DFT results

r²SCAN gives Ti₂Pd₅Pt₅ (space group #12) a ħω_p (intraband, unscreened) of 3.20 eV, a minimum Drude plasma frequency over polarization directions of 2.96 eV, a lowest plasmon frequency of 22.04 eV, a localized surface plasmon resonance quality factor −ε_1/ε_2 at 633 nm of 0.08, a solar absorptance of an opaque sample of 33 % and a visible light transmission (VLT) through a 10 nm film of 11 %.
r²SCAN gives SrPdAgSn₂ (space group #119) a ħω_p (intraband, unscreened) of 5.41 eV, a minimum Drude plasma frequency over polarization directions of 5.01 eV, a lowest plasmon frequency of 11.96 eV, a localized surface plasmon resonance quality factor −ε_1/ε_2 at 633 nm of 0.46, a solar absorptance of an opaque sample of 42 % and a visible light transmission (VLT) through a 10 nm film of 48 %.
r²SCAN gives Y₂Au₈Ga (space group #71) a ħω_p (intraband, unscreened) of 4.93 eV, a minimum Drude plasma frequency over polarization directions of 4.16 eV, a lowest plasmon frequency of 11.79 eV, a localized surface plasmon resonance quality factor −ε_1/ε_2 at 633 nm of 0.52, a solar absorptance of an opaque sample of 34 % and a visible light transmission (VLT) through a 10 nm film of 27 %.
r²SCAN predicts that Sc₄SnC₂As (space group #187) has a ħω_p (intraband, unscreened) of 4.88 eV, a minimum Drude plasma frequency over polarization directions of 0.24 eV, a lowest plasmon frequency of 14.51 eV, a solar absorptance of an opaque sample of 47 % and a width of the hyperbolic frequency range of 0.70 eV.
r²SCAN gives YNi2Rh3 (space group P6/mmm) a ħω_p (intraband, unscreened) of 5.03 eV, a minimum Drude plasma frequency over polarization directions of 4.71 eV, a lowest plasmon frequency of 9.55 eV, a localized surface plasmon resonance quality factor −ε_1/ε_2 at 633 nm of 0.50, a solar absorptance of an opaque sample of 29 % and a visible light transmission (VLT) through a 10 nm film of 17 %.
r²SCAN+rVV10 predicts that AuSn₄Te₅ (space group #139) has a ħω_p (intraband, unscreened) of 3.86 eV, a minimum Drude plasma frequency over polarization directions of 3.25 eV, a lowest plasmon frequency of 15.32 eV, a localized surface plasmon resonance quality factor −ε_1/ε_2 at 633 nm of 0.57, a solar absorptance of an opaque sample of 31 % and a visible light transmission (VLT) through a 10 nm film of 13 %.
r²SCAN gives Cu5Sb (space group Cmmm) a ħω_p (intraband, unscreened) of 7.41 eV, a minimum Drude plasma frequency over polarization directions of 7.12 eV, a lowest plasmon frequency of 15.87 eV, a localized surface plasmon resonance quality factor −ε_1/ε_2 at 633 nm of 0.60, a solar absorptance of an opaque sample of 29 % and a visible light transmission (VLT) through a 10 nm film of 29 %.
r²SCAN gives TiCuIn (space group #194) a ħω_p (intraband, unscreened) of 3.19 eV, a lowest plasmon frequency of 13.81 eV, a solar absorptance of an opaque sample of 48 %, a visible light transmission (VLT) through a 10 nm film of 28 % and an average interband dielectric loss factor ε″ over the 800–2500 nm band of 27.
r²SCAN predicts that Ba₂Au₃Ga₄Al (space group #115) has a ħω_p (intraband, unscreened) of 4.49 eV, a minimum Drude plasma frequency over polarization directions of 3.28 eV, a lowest plasmon frequency of 11.66 eV, a localized surface plasmon resonance quality factor −ε_1/ε_2 at 633 nm of 0.31, a solar absorptance of an opaque sample of 38 % and a visible light transmission (VLT) through a 10 nm film of 28 %.
r²SCAN predicts that LaMg₃Zn₃ (space group #176) has a ħω_p (intraband, unscreened) of 3.55 eV, a minimum Drude plasma frequency over polarization directions of 3.42 eV, a lowest plasmon frequency of 12.09 eV, a localized surface plasmon resonance quality factor −ε_1/ε_2 at 633 nm of 0.70, a solar absorptance of an opaque sample of 28 % and a visible light transmission (VLT) through a 10 nm film of 19 %.
r²SCAN+rVV10 predicts that Sr8P5Te (space group I-4) has a ħω_p (intraband, unscreened) of 1.46 eV, a lowest plasmon frequency of 0.99 eV, a photon-energy span of the clear window above the plasmon of 0.00 eV, a solar absorptance of an opaque sample of 76 %, a visible light transmission (VLT) through a 10 nm film of 81 % and a width of the hyperbolic frequency range of 0.00 eV.
r²SCAN predicts that TiRhSi (space group #189) has a ħω_p (intraband, unscreened) of 2.43 eV, a minimum Drude plasma frequency over polarization directions of 1.86 eV, a lowest plasmon frequency of 19.09 eV, a solar absorptance of an opaque sample of 45 %, a visible light transmission (VLT) through a 10 nm film of 22 % and a width of the hyperbolic frequency range of 0.00 eV.